When CsSiH5 in No. 74 is calculated with r2SCAN shifted to the HSE06 gap, the static refractive index n(0) is 1.79, the high-frequency dielectric constant ε∞ is 3.21, the refractive index at 589 nm is 1.85, the Δn (long-wavelength limit) is 0.122, the double refraction for 589 nm light is 0.153 and the νd is 18.
We ran r2SCAN shifted to the HSE06 gap on TlCrS2 in No. 11 and found that its static refractive index n(0) is 3.15, its high-frequency dielectric constant ε∞ is 9.91, its refractive index at 589 nm is 3.96, its Δn (long-wavelength limit) is 0.156, its double refraction for 589 nm light is 0.202 and its energy at which direct absorption first reaches 1 per micrometre is 1.53 eV.
We ran r2SCAN+U shifted to the HSE06 gap on Li2CdFeCl6 in P1 and found that its static refractive index n(0) is 1.83, its high-frequency dielectric constant ε∞ is 3.34, its refractive index at 589 nm is 1.86, its Δn (long-wavelength limit) is 0.011, its double refraction for 589 nm light is 0.013 and its νd is 34.
When Sc2(TeO3)3 in No. 176 is calculated with r2SCAN shifted to the HSE06 gap, the static refractive index n(0) is 1.89, the high-frequency dielectric constant ε∞ is 3.57, the refractive index at 589 nm is 1.93, the Δn (long-wavelength limit) is 0.054, the double refraction for 589 nm light is 0.057 and the νd is 30.
We ran r2SCAN shifted to the HSE06 gap on Ba2PuHfN4 in P4mm and found that its static refractive index n(0) is 2.69, its high-frequency dielectric constant ε∞ is 7.26, its refractive index at 589 nm is 2.16, its Δn (long-wavelength limit) is 0.135, its double refraction for 589 nm light is 1.137 and its energy at which direct absorption first reaches 1 per micrometre is 1.57 eV.
When C13H17BCl2N2 in No. 9 is calculated with r2SCAN+rVV10 shifted to the HSE06 gap, the static refractive index n(0) is 1.72, the high-frequency dielectric constant ε∞ is 2.96, the refractive index at 589 nm is 1.75, the Δn (long-wavelength limit) is 0.127, the double refraction for 589 nm light is 0.140 and the νd is 30.
When Ra2NpS6 in No. 137 is calculated with r2SCAN+rVV10 shifted to the HSE06 gap, the static refractive index n(0) is 2.41, the high-frequency dielectric constant ε∞ is 5.81, the refractive index at 589 nm is 2.75, the Δn (long-wavelength limit) is 0.122, the double refraction for 589 nm light is 0.257 and the energy at which direct absorption first reaches 1 per micrometre is 2.21 eV.
We ran r2SCAN+U shifted to the HSE06 gap on BiCrO3 in No. 15 and found that its static refractive index n(0) is 2.46, its high-frequency dielectric constant ε∞ is 6.05, its refractive index at 589 nm is 2.56, its Δn (long-wavelength limit) is 0.046, its double refraction for 589 nm light is 0.055 and its νd is 19.
We ran r2SCAN shifted to the HSE06 gap on PbSeO4 in No. 88 and found that its static refractive index n(0) is 2.01, its high-frequency dielectric constant ε∞ is 4.05, its refractive index at 589 nm is 2.06, its Δn (long-wavelength limit) is 0.013, its double refraction for 589 nm light is 0.012 and its νd is 29. Measurements on PbSeO4 (P21/c) find a refractive index of 1.96 (at 589 nm, least principal value).
We ran r2SCAN shifted to the HSE06 gap on Na3Sc2AlO6 in C2/m and found that its static refractive index n(0) is 1.78, its high-frequency dielectric constant ε∞ is 3.18, its refractive index at 589 nm is 1.81, its Δn (long-wavelength limit) is 0.090, its double refraction for 589 nm light is 0.096 and its νd is 46.
When Na6WN4 in No. 186 is calculated with r2SCAN shifted to the HSE06 gap, the static refractive index n(0) is 2.04, the high-frequency dielectric constant ε∞ is 4.16, the refractive index at 589 nm is 2.13, the Δn (long-wavelength limit) is 0.034, the double refraction for 589 nm light is 0.046 and the energy at which direct absorption first reaches 1 per micrometre is 3.01 eV.
When La2CuFeO6 in No. 14 is calculated with r2SCAN+U shifted to the HSE06 gap, the static refractive index n(0) is 2.82, the high-frequency dielectric constant ε∞ is 7.95, the refractive index at 589 nm is 3.96, the Δn (long-wavelength limit) is 0.056, the double refraction for 589 nm light is 0.418 and the energy at which direct absorption first reaches 1 per micrometre is 1.89 eV.
When Al4SnS7 in No. 31 is calculated with r2SCAN shifted to the HSE06 gap, the static refractive index n(0) is 2.21, the high-frequency dielectric constant ε∞ is 4.90, the refractive index at 589 nm is 2.31, the Δn (long-wavelength limit) is 0.046, the double refraction for 589 nm light is 0.059 and the νd is 17.
When C19H11Br2NO in No. 2 is calculated with r2SCAN+rVV10 shifted to the HSE06 gap, the static refractive index n(0) is 1.90, the high-frequency dielectric constant ε∞ is 3.63, the refractive index at 589 nm is 1.98, the Δn (long-wavelength limit) is 0.436, the double refraction for 589 nm light is 0.512 and the νd is 14.
We ran r2SCAN shifted to the HSE06 gap on BaSr2TeO6 in No. 14 and found that its static refractive index n(0) is 1.83, its high-frequency dielectric constant ε∞ is 3.35, its refractive index at 589 nm is 1.86, its Δn (long-wavelength limit) is 0.028, its double refraction for 589 nm light is 0.030 and its νd is 46.
We ran r2SCAN shifted to the HSE06 gap on SiP2O7 in Pa-3 and found that its static refractive index n(0) is 1.58, its high-frequency dielectric constant ε∞ is 2.51, its refractive index at 589 nm is 1.59, its νd is 94, its energy at which direct absorption first reaches 1 per micrometre is 9.05 eV and its calculated absorption threshold measured from the band-gap energy is 1.11 eV.